Computed values

compound; space group; functional; result
Be5B12; R3m; r²SCANh; cell volume (hexagonal axes, 51 atoms) 383.5 Å³
K2PtC2; #164; optB88-vdW; "cell volume 118.9 Å³; number of formula units Z 1; volume per atom 23.79 Å³"
BaMg2LaFe; #123; SevenNet-l3i5 (machine-learned potential); cell volume (Z = 1) 150.6 Å³
Cd4LaY; #216; HSE03; cell volume (Z = 4) 611.0 Å³
MgHg2Te3; #9; SevenNet-0 (machine-learned potential); "cell volume 867.8 Å³; number of formula units Z 4"
KNaRhH5; Pmmm; DFT (r2SCAN); "cell volume (Z = 1) 105.7 Å³; volume per atom 13.21 Å³"
PtRh3Te8; #12; r²SCAN+rVV10; cell volume (Z = 2) 582.0 Å³
Cd5Mg2Se2Te5; #160; SevenNet-l3i5+D3(BJ) (machine-learned potential); "cell volume (hexagonal axes, 42 atoms) 1355 Å³; volume per atom 32.27 Å³"
gillespite-type SrCrSi4O10; -; DFT (r2SCAN); cell volume (64 atoms) 869.5 Å³
AgLi2LaBi2; #164; optB88-vdW; "cell volume 146.4 Å³; number of atoms in the cell 6; volume per atom 24.41 Å³"
V3As2; #83; DFT-PBEsol; "cell volume 283.4 Å³; number of atoms in the cell 20"
Lu2InAl2As; #38; DFT-PBE; "cell volume 255.5 Å³; number of formula units Z 2"